Computed values

Compound	Symmetry	Theory	Remark	Result
Y$_{3}$Cu	Pnma	r2SCAN	-	unit-cell volume 442.1 Å³; number of formula units Z 4
AuInTe$_{2}$	I$\bar{4}$2m	r2SCAN+SOC	-	conventional cell volume 557.4 Å³; number of formula units Z 4
SnGe2Si3C6	P-62m	GFN1-xTB (tight binding)	-	unit cell volume (Z = 1) 213.3 Å³; volume per atom 17.77 Å³
SrCuGe	P6$_{3}$/mmc	HSEsol	-	unit cell volume 138.0 Å³; number of atoms in the cell 6; volume per atom 23.00 Å³
MgTiOs$_{2}$C$_{4}$	P4mm	PET-OMat-S (machine-learned potential)	-	unit cell volume 95.70 Å³; number of atoms in the cell 8; volume per atom 11.96 Å³
Mn$_{2}$RuSi	F$\bar{4}$3m	OFR2	doubtful	unit cell volume (Z = 4) 187.7 Å³
Cu2CdSnO4	Imm2	SevenNet-0 (machine-learned potential)	not the ground state	cell volume (16 atoms) 256.0 Å³
K2Ag3Br5	C2/m	r2SCAN	-	cell volume 583.8 Å³; number of formula units Z 2
Ba4GeTeI2	P2/m	SevenNet-l3i5 (machine-learned potential)	-	unit cell volume (Z = 1) 364.7 Å³; volume per atom 45.58 Å³
Ni$_{4}$TiGeO$_{8}$	F$\bar{4}$3m	MACE-MPA-0 (machine-learned potential)	not the ground state	conventional cell volume 589.3 Å³; number of atoms in the cell 56
MoCr$_{4}$Zn	F$\bar{4}$3m	r2SCAN	-	unit cell volume (Z = 4) 301.5 Å³; volume per atom 12.56 Å³
selenium	C2/m	optB86b-vdW	-	volume of the conventional unit cell 136.4 Å³; number of atoms in the cell 6
Sn3SeTe2	P-3m1	PET-OMAD-S (machine-learned potential)	-	volume of the conventional unit cell 176.0 Å³; number of atoms in the cell 6; volume per atom 29.34 Å³
Cu8FeGa7O16	P1	r2SCAN	-	unit cell volume (Z = 1) 374.7 Å³
Rh4SnAs	R-3m	PET-OMat-S (machine-learned potential)	-	conventional cell volume (hexagonal axes, 18 atoms) 309.8 Å³
ordered Hg$_{0.75}$Mg$_{0.25}$Te	R3m	CHGNet 0.3.0 (machine-learned potential)	-	unit cell volume (hexagonal axes) 868.8 Å³; number of atoms in the cell 24
CsGeBrI$_{2}$	Cm	MACE-MPA-0 (machine-learned potential)	-	unit-cell volume 443.0 Å³; number of formula units Z 2
Co$_{2}$In$_{2}$Ge	P$\bar{3}$m1	HSE06	-	unit-cell volume 78.37 Å³; number of formula units Z 1
Cu$_{2}$Mn$_{3}$O$_{8}$	C2/m	r2SCAN+U	-	unit cell volume 261.8 Å³; number of formula units Z 2; volume per atom 10.07 Å³
Sr$_{3}$Fe$_{2}$O$_{5}$	Immm	r2SCAN+rVV10	-	unit cell volume 285.4 Å³; number of atoms in the cell 20
Rb$_{2}$PbSnCl$_{6}$	P4/m	PBEsol	-	unit cell volume (10 atoms) 324.7 Å³
NaCu$_{4}$Sb$_{2}$	R$\bar{3}$m	r2SCAN+rVV10	-	unit cell volume (hexagonal axes) 387.7 Å³; number of formula units Z 3; volume per atom 18.46 Å³
Y4N2STe2	C2/m	PET-MAD-S 1.6 (machine-learned potential)	-	volume of the conventional unit cell (Z = 2) 436.1 Å³
CsLaSe$_{2}$	R$\bar{3}$m	r2SCAN	-	cell volume V (hexagonal axes, Z = 3) 438.0 Å³; volume per atom 36.50 Å³